Compound & Symmetry & Case & Theory & Remark & Result \\
\hline
intermetallic Au$_4$Ni & I4/mmm, #139 & - & r2SCAN meta-GGA & doubtful: the average over energy may be far from the value at the Fermi level itself, and can even change the other way & D(E) averaged from about 0.4 eV below to about 0.4 eV above E$_F$ 0.659 states/eV per atom \\
vanadium selenide (V$_3$Se$_2$) & I4/mmm, #139 & - & r2SCAN+rVV10 & - & D(E) averaged from about 0.4 eV below to about 0.4 eV above E$_F$ 0.720 states/eV per atom \\
zirconium tantalum aluminum carbide (Zr$_3$Ta$_2$AlC$_2$) & P3m1, #156 & - & r2SCAN+SOC & - & D(E) averaged from about 0.4 eV below to about 0.4 eV above E$_F$ 0.583 states/eV per atom \\
intermetallic Ti$_4$Nb$_3$Pd & Pmmm, #47 & neutral Pd vacancy (VPd), calculated in a cell of 32 atoms & DFT (PBEsol) & - & D(E) averaged from about 0.4 eV below to about 0.4 eV above E$_F$ 1.460 states/eV per atom \\
Ca2Rh & Fm-3m & - & HSE12s & - & D(E) averaged from about 0.4 eV below to about 0.4 eV above E$_F$ 0.511 states/eV per atom \\
Sn7GeSi6 & R3m & - & optB88-vdW & - & D(E) averaged from about 0.4 eV below to about 0.4 eV above E$_F$ 0.132 states/eV per atom \\
AlB2-type ScB2 & P6/mmm & N substituting for B, 1 in 16 & HSE06 hybrid DFT & - & D(E) averaged from about 0.4 eV below to about 0.4 eV above E$_F$ 0.214 states/eV per atom \\
Mg$_4$Ga$_4$PN$_3$ & I4mm, #107 & - & HSE06 hybrid DFT & - & D(E) averaged from about 0.4 eV below to about 0.4 eV above E$_F$ 0.080 states/eV per atom \\
intermetallic ZrRhSn & P$\bar{6}$2c, #190 & Sn-site Bi (BiSn), substitution level 1/12 & HSE06 hybrid DFT & - & D(E) averaged from about 0.4 eV below to about 0.4 eV above E$_F$ 0.266 states/eV per atom \\
intermetallic YCu$_4$Ga$_6$ & P$\bar{6}$m2, #187 & Ga-site Si (SiGa) (12-fold site), 8.33% Si doping & DFT (PBEsol) & - & D(E) averaged from about 0.4 eV below to about 0.4 eV above E$_F$ 0.308 states/eV per atom \\
intermetallic Fe$_{10}$CoPd & C2/m, #12 & - & HSE06 hybrid DFT & - & D(E) averaged from about 0.4 eV below to about 0.4 eV above E$_F$ 0.357 states/eV per atom; spin polarisation in the vicinity of the Fermi level -41.96 %; max. atomic spin moment m$_s$ 3.187 Bohr magnetons \\
intermetallic Ag$_5$Al$_3$ & I4mm, #107 & Ag-site Li (LiAg) (site 2 of 4), 5% Li doping & DFT (PBEsol) & - & D(E) averaged from about 0.4 eV below to about 0.4 eV above E$_F$ 0.242 states/eV per atom \\
iridium boride (Ir$_3$B$_2$) & Fdd2, #43 & neutral N interstitial defect (N$_{i}$), calculated in a cell of 30 atoms & rVV10 & - & D(E) averaged from about 0.4 eV below to about 0.4 eV above E$_F$ 0.497 states/eV per atom \\
intermetallic ZrAgAl & P31m, #157 & neutral Zr antisite on the Al site (ZrAl), calculated in a cell of 27 atoms & MS-B86bl & - & D(E) averaged from about 0.4 eV below to about 0.4 eV above E$_F$ 0.711 states/eV per atom \\
Ca3PdAg2 & P4/mmm & neutral Ca vacancy (14-fold site), 24-atom cell & BEEF-vdW & doubtful & D(E) averaged from about 0.4 eV below to about 0.4 eV above E$_F$ 0.513 states/eV per atom \\
cobalt palladium silicide (CoPd$_3$Si$_8$) & Pm$\bar{3}$m, #221 & - & AM05 & - & D(E) averaged from about 0.4 eV below to about 0.4 eV above E$_F$ 0.246 states/eV per atom \\